Simulation summary

Within r2SCAN, intermetallic Nb$_{2}$W$_{5}$ in R-3m (+1% biaxial strain in (0001), no Poisson relaxation) is found to have a lowest optical phonon at the zone centre (negative if imaginary) of 139.2 cm⁻¹.
Ti2WSi6 in C222 was studied in PBEsol, where its lowest optical phonon at the zone centre (negative if imaginary) equals 122.9 cm⁻¹.
beta-TaNO in P21/c was studied in PBEsol, where its lowest optical phonon at the zone centre (negative if imaginary) equals 130.6 cm⁻¹, its mean electronic relative permittivity equals 8.876 and its long-wavelength refractive index (mean over directions) equals 2.979.
Within PBEsol, calcium lanthanum tin oxide (CaLa$_{2}$SnO) in P4/mmm is found to have a lowest optical phonon at the zone centre (negative if imaginary) of 90.41 cm⁻¹.
Al$_{5}$Sb$_{3}$O$_{3}$ in Pmm2 was studied in HSE06, where its lowest optical phonon at the zone centre (negative if imaginary) equals -122.6 cm⁻¹.
Zr2RuPd in Fm-3m was studied in optB88-vdW, where its lowest optical phonon at the zone centre (negative if imaginary) equals 110.5 cm⁻¹.
Within HSE06, IrN2 in P21/c (-2.4% uniaxial strain along [010]) is found to have a lowest optical phonon at the zone centre (negative if imaginary) of 186.5 cm⁻¹.
hafnium titanium oxide (Hf$_{2}$Ti$_{2}$O) in P4/mmm (lattice fixed to that of Hf$_{2}$Zr$_{2}$O) was studied in r2SCAN, where its lowest optical phonon at the zone centre (negative if imaginary) equals 81.17 cm⁻¹.
Within PBEsol, Be$_{2}$Hg$_{4}$TeSe$_{5}$ in Cm is found to have a lowest optical phonon at the zone centre (negative if imaginary) of 25.75 cm⁻¹.
In2GaTe3 in P-3m1 was studied in PBEsol, where its lowest optical phonon at the zone centre (negative if imaginary) equals 60.97 cm⁻¹, its resistivity from phonons at 300 K (in the basal plane) equals 22.66 μΩ cm, its resistivity from phonons at 300 K (along c) equals 22.52 μΩ cm, its electron-phonon coupling constant λ equals 0.623 and its electrons' mean free path at 300 K equals 6.192 nm.
gamma''-NbNi3 in I4/mmm was studied in PBEsol, where its lowest optical phonon at the zone centre (negative if imaginary) equals 182.4 cm⁻¹.
intermetallic MgVRh$_{4}$Ga$_{2}$ in P4/mmm was studied in MACE-MPA-0 (machine-learned potential), where its lowest optical phonon at the zone centre (negative if imaginary) equals 95.70 cm⁻¹.
Within PBEsol, TaNbSi$_{3}$As in Cm is found to have a lowest optical phonon at the zone centre (negative if imaginary) of 95.56 cm⁻¹.
GaSc$_{3}$Se$_{3}$Te$_{3}$ in Pm was studied in r²SCAN+rVV10, where its lowest optical phonon at the zone centre (negative if imaginary) equals 43.89 cm⁻¹.
Within PBEsol, scandium yttrium gallium nitride (Sc$_{2}$YGaN$_{4}$) in R3m (lattice fixed to that of Sc$_{2}$InGaN$_{4}$) is found to have a lowest optical phonon at the zone centre (negative if imaginary) of 106.0 cm⁻¹, a mean electronic relative permittivity of 10.59 and a long-wavelength refractive index (mean over directions) of 3.254.
MgZn$_{3}$S$_{2}$Se$_{2}$ in P3m1 was studied in PET-OMAD-S (machine-learned potential), where its lowest optical phonon at the zone centre (negative if imaginary) equals 40.93 cm⁻¹, its mean lattice thermal conductivity at 300 K equals 10.76 W/(m K), its lattice thermal conductivity across the c axis at 300 K equals 12.43 W/(m K), its lattice thermal conductivity along the c axis at 300 K equals 7.427 W/(m K) and its mean lattice thermal conductivity at 300 K with a single isotope of each element equals 11.19 W/(m K).
Within PBEsol, SrIrZn2 in R3m (-3% biaxial strain in the (0001) plane) is found to have a lowest optical phonon at the zone centre (negative if imaginary) of 55.88 cm⁻¹.
SrHfO3 in Cmcm (+1.5% biaxial strain in the (001) plane) was studied in r2SCAN, where its lowest optical phonon at the zone centre (negative if imaginary) equals 46.51 cm⁻¹, its mean electronic relative permittivity equals 4.025 and its long-wavelength refractive index (mean over directions) equals 2.006.
ordered Mg$_{0.4}$Cd$_{0.6}$S in Imm2 (under biaxial strain of +1% in the (100) plane) was studied in r2SCAN, where its lowest optical phonon at the zone centre (negative if imaginary) equals 43.45 cm⁻¹, its mean electronic relative permittivity equals 4.695 and its long-wavelength refractive index (mean over directions) equals 2.167.
magnesium platinum aluminum germanide (Mg$_{3}$PtAl$_{3}$Ge$_{2}$) in P-62m was studied in HSE06, where its lowest optical phonon at the zone centre (negative if imaginary) equals 110.4 cm⁻¹.
Within r²SCAN+D3(BJ), Zr2S2SeTe in P3m1 (+1.5% biaxial strain in the (0001) plane) is found to have a lowest optical phonon at the zone centre (negative if imaginary) of 25.69 cm⁻¹.
MgZn4SSe4 in R3m (at 1.5 GPa) was studied in r2SCAN, where its lowest optical phonon at the zone centre (negative if imaginary) equals 34.39 cm⁻¹, its mean electronic relative permittivity equals 5.731, its long-wavelength refractive index (mean over directions) equals 2.394 and its birefringence (extraordinary less ordinary index) equals -0.028.
Within PBEsol, hafnium niobium oxide (HfNb$_{2}$O$_{7}$) in Pa-3 is found to have a lowest optical phonon at the zone centre (negative if imaginary) of 46.35 cm⁻¹, a mean electronic relative permittivity of 3.499, a long-wavelength refractive index (mean over directions) of 1.871 and a birefringence (extraordinary less ordinary index) of 0.000.
Within r²SCAN+D3(BJ), GeSbSe$_{3}$ in R-3 (lattice fixed to that of SiSbSe$_{3}$) is found to have a lowest optical phonon at the zone centre (negative if imaginary) of 31.49 cm⁻¹.
strontium thorium silver sulfide (Sr$_{2}$ThAg$_{2}$S$_{5}$) in C2/m was studied in HISS+SOC, where its lowest optical phonon at the zone centre (negative if imaginary) equals 10.27 cm⁻¹.
lead diselenide in Pa-3 was studied in PBEsol, where its lowest optical phonon at the zone centre (negative if imaginary) equals 12.80 cm⁻¹, its mean lattice thermal conductivity at 300 K equals 0.518 W/(m K) and its mean lattice thermal conductivity at 300 K with a single isotope of each element equals 0.518 W/(m K).
intermetallic MgRhCuZn in Pmmm was studied in MACE-MPA-0 (machine-learned potential), where its lowest optical phonon at the zone centre (negative if imaginary) equals 121.2 cm⁻¹.
ordered Ba$_{0.5}$Sr$_{1.5}$Zn in P4mm (+2% strain applied along the [001] axis) was studied in HSE06, where its lowest optical phonon at the zone centre (negative if imaginary) equals 28.32 cm⁻¹.
Within PBEsol, Ge$_{9}$C in R3m (+0.8% strain applied along the [0001] axis) is found to have a lowest optical phonon at the zone centre (negative if imaginary) of 46.84 cm⁻¹.
2H-niobium disulfide in P6$_{3}$/mmc (+1% strain applied along the [11-20] axis) was studied in GFN1-xTB (tight binding) (remark: doubtful: it relaxed to a cell whose proportions differ from the given one's by over 8%), where its lowest optical phonon at the zone centre (negative if imaginary) equals -59.17 cm⁻¹.
Within PET-OMat-S+D3(BJ) (machine-learned potential), Ti2Zr2S7Se in P3m1 is found to have a lowest optical phonon at the zone centre (negative if imaginary) of 20.78 cm⁻¹.
strontium tin selenide (SrSnSe$_{2}$) in R-3m was studied in PBEsol, where its lowest optical phonon at the zone centre (negative if imaginary) equals 60.20 cm⁻¹.